AgPdCl$_6$ in C2/c
functional: r2SCAN+rVV10
minimum palladium–chlorine bond distance d$_{min}$: 2.30 angstrom
minimum silver–chlorine bond distance d$_{min}$: 2.49 angstrom

CaLa$_3$Pt$_3$ in R$\bar{3}$
functional: DFT (r2SCAN)
minimum lanthanum–platinum bond distance d$_{min}$: 2.92 angstrom
minimum calcium–platinum bond distance d$_{min}$: 2.95 angstrom

RbEu2Cl6 in P-31m
functional: r2SCAN+rVV10
minimum europium–chlorine bond distance d$_{min}$: 2.77 angstrom
minimum rubidium–chlorine bond distance d$_{min}$: 3.25 angstrom

C$_6$H$_{12}$Cl$_6$N$_8$O$_2$P$_6$ in P$\bar{1}$
functional: r2SCAN+rVV10
minimum carbon–hydrogen bond distance d$_{min}$: 1.09 angstrom
minimum carbon–oxygen bond distance d$_{min}$: 1.47 angstrom
minimum carbon–nitrogen bond distance d$_{min}$: 1.50 angstrom
minimum phosphorus–nitrogen bond distance d$_{min}$: 1.57 angstrom
minimum phosphorus–oxygen bond distance d$_{min}$: 1.57 angstrom
minimum phosphorus–chlorine bond distance d$_{min}$: 2.02 angstrom

Ca$_8$PtAu$_2$ in C2/m
functional: DFT (r2SCAN)
minimum calcium–platinum bond distance d$_{min}$: 2.78 angstrom
minimum calcium–gold bond distance d$_{min}$: 2.96 angstrom

Cd$_3$In$_2$Br$_8$ in C2/m
functional: r2SCAN+rVV10
minimum cadmium–bromine bond distance d$_{min}$: 2.74 angstrom
minimum indium–bromine bond distance d$_{min}$: 3.16 angstrom

RbK2AgBr4 in Cmcm
functional: r2SCAN+rVV10
minimum silver–bromine bond distance d$_{min}$: 2.69 angstrom
minimum potassium–bromine bond distance d$_{min}$: 3.16 angstrom
minimum rubidium–bromine bond distance d$_{min}$: 3.47 angstrom

Mg2PSe in R3m
functional: DFT (r2SCAN)
NN P–P separation: 2.36 angstrom
minimum magnesium–phosphorus bond distance d$_{min}$: 2.58 angstrom
minimum magnesium–selenium bond distance d$_{min}$: 2.77 angstrom

Ba6RhI3Br2 in C2/m
functional: r2SCAN+rVV10
minimum barium–rhodium bond distance d$_{min}$: 3.02 angstrom
minimum barium–bromine bond distance d$_{min}$: 3.37 angstrom
minimum barium–iodine bond distance d$_{min}$: 3.54 angstrom

HfCo2SiC in Cmcm
functional: DFT (r2SCAN)
minimum cobalt–carbon bond distance d$_{min}$: 1.78 angstrom
minimum cobalt–silicon bond distance d$_{min}$: 2.26 angstrom
minimum hafnium–carbon bond distance d$_{min}$: 2.41 angstrom

CeGdOs2P2O2 in P4mm
functional: DFT (r2SCAN)
minimum gadolinium–oxygen bond distance d$_{min}$: 2.30 angstrom
minimum cerium–oxygen bond distance d$_{min}$: 2.33 angstrom
minimum osmium–phosphorus bond distance d$_{min}$: 2.33 angstrom

Ni$_2$AuIn in Fm$\bar{3}$m
functional: DFT (r2SCAN)
minimum nickel–gold bond distance d$_{min}$: 2.65 angstrom
minimum nickel–indium bond distance d$_{min}$: 2.65 angstrom

Zr$_6$MnP$_2$ in P$\bar{6}$2m
functional: DFT (r2SCAN)
minimum zirconium–manganese bond distance d$_{min}$: 2.62 angstrom
minimum zirconium–phosphorus bond distance d$_{min}$: 2.78 angstrom

CsCeSe2 in P63/mmc
functional: r2SCAN+rVV10
minimum cerium–selenium bond distance d$_{min}$: 3.00 angstrom
minimum cesium–selenium bond distance d$_{min}$: 3.61 angstrom

Ca2ScIrO6 in C2/m
functional: DFT (r2SCAN)
minimum iridium–oxygen bond distance d$_{min}$: 1.95 angstrom
minimum scandium–oxygen bond distance d$_{min}$: 2.06 angstrom
minimum calcium–oxygen bond distance d$_{min}$: 2.34 angstrom

LaMnCuSi$_2$ in I$\bar{4}$m2
functional: DFT (r2SCAN)
minimum copper–silicon bond distance d$_{min}$: 2.47 angstrom
minimum manganese–silicon bond distance d$_{min}$: 2.47 angstrom
NN Si–Si separation: 2.47 angstrom
minimum lanthanum–silicon bond distance d$_{min}$: 3.20 angstrom